DFT results

Task: estimate the PBE+D3(BJ) result for monoclinic Cd2Ti2P3Cl3 (C2/m, no. 12).
Answer: unit cell volume 407.3 Å³ and number of formula units Z 2

Q: What does r2SCAN meta-GGA give for tetragonal CaPt5Si2 (calcium platinum silicide) (I4/mmm, no. 139)?
A: The unit cell volume is 248.2 Å³ and the number of atoms in the cell is 16.

Task: estimate the r2SCAN meta-GGA result for SrMgO4 (C2).
Answer: unit cell volume 146.9 Å³ and number of formula units Z 2

Task: estimate the r2SCAN+D4 result for orthorhombic MoI2 (molybdenum diiodide) (Cmce, no. 64).
Answer: unit cell volume 2579 Å³ and number of atoms in the cell 72

Q: What does DFT (PBEsol) give for cubic Al (aluminum) (Fm-3m, no. 225)?
A: The unit cell volume is 64.71 Å³, the number of atoms in the cell is 4 and the volume per atom is 16.18 Å³.

Q: What does HISS give for KGaTe2 (I4/mcm)?
A: The unit cell volume is 519.2 Å³ and the number of formula units Z is 4.

Q: What does HSEsol give for trigonal BaSiTeO6 (P312, no. 149)?
A: The unit cell volume (Z = 1) is 122.2 Å³ and the volume per atom is 13.58 Å³.

Q: What does rev-vdW-DF2 give for bunsenite (nickel(II) oxide) (remark: not the ground state)?
A: The unit cell volume (8 atoms) is 71.59 Å³.

Task: estimate the DFT (PBEsol) result for cubic In2MnCuF6 (indium manganese copper fluoride) (Fm-3m, no. 225).
Answer: unit cell volume 561.3 Å³ and number of formula units Z 4

Task: estimate the SevenNet-l3i5+D3(BJ) (machine-learned potential) result for rock-salt SrTe (Fm-3m).
Answer: unit cell volume 290.1 Å³, number of atoms in the cell 8 and volume per atom 36.26 Å³

Q: What does r2SCAN meta-GGA give for rhombohedral GaAlN2 (gallium aluminum nitride) (R-3m, no. 166)?
A: The unit cell volume (hexagonal axes) is 211.7 Å³ and the number of formula units Z is 6.

Task: estimate the r2SCAN meta-GGA result for orthorhombic FePdF5 (iron palladium fluoride) (Pnna, no. 52).
Answer: unit cell volume (28 atoms) 355.3 Å³

Task: estimate the EAM (force field) result for tetragonal intermetallic Zr2TaAu (P4/mmm, no. 123).
Answer: unit cell volume 83.84 Å³ and number of atoms in the cell 4

Task: estimate the r2SCAN meta-GGA result for triclinic intermetallic Co2NiPt7Cu6 (P1, no. 1).
Answer: unit cell volume (16 atoms) 211.2 Å³

Task: estimate the HSE06 hybrid DFT result for Y2MnSe4 (Fd-3m).
Answer: unit cell volume 1564 Å³ and number of formula units Z 8

Q: What does r2SCAN meta-GGA give for orthorhombic intermetallic Sr2IrCuAl4 (Amm2, no. 38)?
A: The unit cell volume is 349.1 Å³ and the number of atoms in the cell is 16.

Q: What does r2SCAN+U give for monoclinic Li2MnSiO4 (lithium manganese orthosilicate) (P21, no. 4)?
A: The unit cell volume is 171.0 Å³ and the number of atoms in the cell is 16.

Q: What does r2SCAN meta-GGA give for monoclinic intermetallic Ni4Rh3 (C2/m, no. 12)?
A: The unit cell volume is 170.7 Å³ and the number of formula units Z is 2.

Q: What does r2SCAN meta-GGA give for tetragonal Mg2MnReN4 (magnesium manganese rhenium nitride) (I-42m, no. 121)?
A: The unit cell volume is 202.7 Å³, the number of formula units Z is 2 and the volume per atom is 12.67 Å³.

Q: What does SevenNet-l3i5 (machine-learned potential) give for rhombohedral LaCuO3?
A: The unit cell volume (hexagonal axes) is 353.9 Å³ and the number of atoms in the cell is 30.

Q: What does r2SCAN meta-GGA give for Y6Pt2Se3S (C2/m)?
A: The unit cell volume (24 atoms) is 580.6 Å³.

Q: What does r2SCAN meta-GGA give for Sc6Zn6In2Sn (C2/m)?
A: The unit cell volume is 577.4 Å³ and the number of atoms in the cell is 30.

Q: What does r2SCAN meta-GGA give for monoclinic Nd3Rh3Si (neodymium rhodium silicide) (C2/m, no. 12)?
A: The unit cell volume (28 atoms) is 611.0 Å³.

Q: What does HSE06 hybrid DFT give for rhombohedral MgLu2TiO6 (magnesium lutetium titanium oxide) (R-3, no. 148)?
A: The unit cell volume (hexagonal axes, 30 atoms) is 343.3 Å³ and the volume per atom is 11.44 Å³.

Task: estimate the PET-OMAD-S (machine-learned potential) result for scheelite-type zirconium germanate.
Answer: unit cell volume (Z = 4) 249.3 Å³

Q: What does r2SCAN+rVV10 give for triclinic C17H15ClN2O5 (P-1, no. 2)?
A: The unit cell volume is 770.4 Å³ and the number of atoms in the cell is 80.

Task: estimate the DFT (PBEsol) result for tetragonal SrAgO2 (strontium silver oxide) (P4/mmm, no. 123).
Answer: unit cell volume (Z = 1) 58.20 Å³

Task: estimate the DFT (PBEsol) result for orthorhombic intermetallic Ni3Cu2Ga (Cmmm, no. 65).
Answer: unit cell volume 133.2 Å³, number of formula units Z 2 and volume per atom 11.10 Å³

Q: What does PET-OMat-S (machine-learned potential) give for hexagonal intermetallic InSnCu2 (P-6m2, no. 187)?
A: The unit cell volume (Z = 1) is 76.81 Å³.

Q: What does HSE06 hybrid DFT give for monoclinic intermetallic Zr10PdPt (C2/m, no. 12)?
A: The unit cell volume (24 atoms) is 513.6 Å³.

Task: estimate the MACE-MPA-0 (machine-learned potential) result for tetragonal intermetallic WOs2Ga (P4/mmm, no. 123).
Answer: unit cell volume 57.88 Å³ and number of atoms in the cell 4

Task: estimate the r2SCAN meta-GGA result for triclinic Li9Ge2 (lithium germanide) (P-1, no. 2).
Answer: unit cell volume 173.8 Å³, number of atoms in the cell 11 and volume per atom 15.80 Å³